Computed values

PET-MAD-S 1.6+D3(BJ) (machine-learned potential) gives Cs2I6Sn (#225) a unit cell volume of 1549 Å³ and a number of formula units Z of 4. LDA gives hexagonal B2Nb a unit cell volume of 26.83 Å³ and a number of atoms in the cell of 3.